Calculated properties

compound & space group & system & functional & net moment [μB per atom] \\
\hline
TaRhCoZn & F-43m & (110) surface, 6.4 Å film & r²SCAN & 0.2 \\
anosovite-type N$_5$Ta$_3$ & - & - & r²SCAN & 0.0 \\
CoFe$_2$Mn$_6$ & P2$_1$/m & - & r²SCAN & 0.0 \\
Co$_5$Pd & C2/m & - & r²SCAN & 1.6 \\
Au$_2$IrSe$_6$W & P6$_3$/mcm & - & r2SCAN+rVV10 & 0.0 \\
SiTe$_2$ & P6$_3$/mmc & - & vdW-DF3-opt2 & 0.0 \\
Mn3RhS6 & R-3 & - & r²SCAN & 0.0 \\
GaTa2V2Se8 & Imm2 & - & r²SCAN & 0.1 \\
TlUSe2Cl & P21/m & - & r2SCAN+rVV10 & 0.0 \\
InLaMnSe$_3$ & Cmcm & - & r2SCAN+rVV10 & 0.0 \\
FePd$_2$ & I4/mmm & - & r²SCAN & 1.3 \\
InN & - & - & r²SCAN & 0.0 \\